{"formula": "NiCu2Al2", "sg": "C2/c", "xc": "DFT-r2SCAN", "unit cell volume [Å³]": 243.8, "number of atoms in the cell": 20}
{"formula": "tetragonal Pt₂W₃Ta₁₁Se₂", "sg": "P4mm", "xc": "r²SCAN+rVV10", "unit cell volume [Å³]": 315.2, "number of formula units Z": 1}
{"formula": "wurtzite ZnS", "sg": "P63mc", "xc": "Stillinger-Weber (force field)", "unit cell volume (4 atoms) [Å³]": 79.00}
{"formula": "hexagonal BeSi₂C₃", "sg": "P6₃/mmc", "xc": "DFT-r2SCAN", "unit cell volume [Å³]": 110.4, "number of formula units Z": 2, "volume per atom [Å³]": 9.200}
{"formula": "Ti3Sn2O10", "sg": "Cmm2", "xc": "DFT-r2SCAN", "unit cell volume [Å³]": 665.4, "number of formula units Z": 4, "volume per atom [Å³]": 11.09}
{"formula": "triclinic Ga₁₅ZnCu₁₆Se₁₆S₁₅I", "sg": "P1", "xc": "r²SCANh", "unit cell volume [Å³]": 1308, "number of formula units Z": 1, "volume per atom [Å³]": 20.43}
{"formula": "cubic SnEuLi₂", "sg": "Fm3̄m", "xc": "DFT-r2SCAN", "unit cell volume (Z = 4) [Å³]": 348.0, "volume per atom [Å³]": 21.75}
{"formula": "monoclinic Nb₂Te₉", "sg": "C2/c", "xc": "r²SCAN+D3(BJ)", "unit cell volume [Å³]": 1432, "number of formula units Z": 4, "volume per atom [Å³]": 32.54}
{"formula": "cubic HgTe", "sg": "F4̄3m", "xc": "WC", "unit cell volume (Z = 4) [Å³]": 279.5, "volume per atom [Å³]": 34.94}
{"formula": "CsLiSnBr6", "sg": "P312", "xc": "r²SCAN+D3(BJ)", "unit cell volume [Å³]": 333.7, "number of atoms in the cell": 9}
{"formula": "trigonal Zn₂Ni₃Si₄", "sg": "P3̄m1", "xc": "DFT-r2SCAN", "unit cell volume (9 atoms) [Å³]": 120.8}
{"formula": "rhombohedral GeSi₁₃", "sg": "R3m", "xc": "DFT-PBE", "unit cell volume (hexagonal axes) [Å³]": 866.9, "number of formula units Z": 3}
{"formula": "rhombohedral InAu₂Mg₄", "sg": "R3̄m", "xc": "DFT-PBEsol", "unit cell volume (hexagonal axes) [Å³]": 420.4, "number of formula units Z": 3, "volume per atom [Å³]": 20.02}
{"formula": "orthorhombic Ag₂AuPdSc₂", "sg": "Amm2", "xc": "BEEF-vdW", "unit cell volume (12 atoms) [Å³]": 226.4}
{"formula": "Ni3MoO6", "sg": "R3", "xc": "r²SCAN+U", "unit cell volume (hexagonal axes, Z = 3) [Å³]": 307.5, "volume per atom [Å³]": 10.25}
{"formula": "tetragonal Bi₂Ca₃Sr₂O₂", "sg": "P4̄m2", "xc": "DFT-PBEsol", "unit cell volume (Z = 1) [Å³]": 230.1, "volume per atom [Å³]": 25.56}
{"formula": "orthorhombic SnSe", "sg": "Pnma", "xc": "rev-vdW-DF2", "unit cell volume (Z = 4) [Å³]": 219.7}
{"formula": "trigonal Cd₂Ag₂Ba₃As₄", "sg": "P3̄m1", "xc": "DFT-HSE06", "unit cell volume (11 atoms) [Å³]": 306.5}
{"formula": "monoclinic GaAl₂La₃Ca₆N₃", "sg": "C2/m", "xc": "DFT-HSE06", "unit cell volume (Z = 2) [Å³]": 734.9, "volume per atom [Å³]": 24.50}
{"formula": "orthorhombic Tl₄BaLi", "sg": "Cmcm", "xc": "DFT-r2SCAN", "unit cell volume (Z = 4) [Å³]": 692.9}
{"formula": "monoclinic ordered Ga₀.₂₅In₀.₇₅As₀.₅P₀.₂₅Sb₀.₂₅", "sg": "Cm", "xc": "DFT-HSE06", "unit cell volume [Å³]": 445.3, "number of atoms in the cell": 16, "volume per atom [Å³]": 27.83}
{"formula": "orthorhombic GaTlPAs", "sg": "Ima2", "xc": "DFT-PBEsol", "unit cell volume [Å³]": 793.1, "number of atoms in the cell": 32, "volume per atom [Å³]": 24.78}
{"formula": "cubic Ni₂Ag₂F₇", "sg": "Fd3̄m", "xc": "r²SCAN+U", "unit cell volume [Å³]": 1095, "number of formula units Z": 8}
{"formula": "rhombohedral SnMn₃O₈", "sg": "R3̄m", "xc": "r²SCAN+U", "unit cell volume (hexagonal axes) [Å³]": 428.0, "number of formula units Z": 3}
{"formula": "Mg3Ir2RhGa3", "sg": "P-62m", "xc": "r²SCAN+SOC", "unit cell volume (9 atoms) [Å³]": 139.2}
{"formula": "Zr3Ti3CoSe2", "sg": "P-62m", "xc": "DFT-r2SCAN", "unit cell volume (9 atoms) [Å³]": 155.5}
{"formula": "tetragonal AlAg₃", "sg": "I4/mmm", "xc": "PET-OMAD-S (machine-learned potential)", "unit cell volume [Å³]": 129.4, "number of atoms in the cell": 8}
{"formula": "tetragonal Sn₃CdS₄", "sg": "P4mm", "xc": "DFT (LDA)", "unit cell volume (8 atoms) [Å³]": 183.8}
{"formula": "NbPtSi2", "sg": "P4/nmm", "xc": "HSE12s", "unit cell volume [Å³]": 120.2, "number of atoms in the cell": 8}
{"formula": "rhombohedral InLiS₂", "sg": "R3̄m", "xc": "DFT-PBEsol", "unit cell volume (hexagonal axes, 12 atoms) [Å³]": 219.8}
{"formula": "rhombohedral Zn₂Au₄MnMg", "sg": "R3̄m", "xc": "DFT-r2SCAN", "unit cell volume (hexagonal axes, Z = 3) [Å³]": 389.8}
{"formula": "CeCoGa", "sg": "Pnma", "xc": "DFT-r2SCAN", "unit cell volume (12 atoms) [Å³]": 214.9}